DFT-r2SCAN predicts that cubic Cu2P [Fm-3m, cubic] has an interband imaginary permittivity ε″ at 0.5 eV of 23, an interband imaginary permittivity ε″ at 0.75 eV of 4.2, an interband imaginary permittivity ε″ at 1 eV of 1.6, an interband imaginary permittivity ε″ at 1.25 eV of 0.86, an interband imaginary permittivity ε″ at 1.5 eV of 0.55 and an interband imaginary permittivity ε″ at 2 eV of 0.20.

r2SCAN+rVV10 gives cubic ZrO2(111)/cubic Na2Se(111) a work of separation per unit area of 0.309 J m⁻², a minimum distance across the interface d_min of 2.45 Å and a potential step due to the interface dipole of 0.347 eV.

DFT-r2SCAN gives orthorhombic TiMoRe [Cmcm, orthorhombic] a mean Bader basin volume V_Bader of Ti of 9.3 Å³, a mean Bader basin volume V_Bader of Mo of 15.8 Å³ and a mean Bader basin volume V_Bader of Re of 20.7 Å³.

r2SCAN+D3(BJ) predicts that monoclinic Nb3VO10 [Pm, monoclinic] has a highest Γ-point phonon frequency of the simulation cell of 998.7 cm^-1.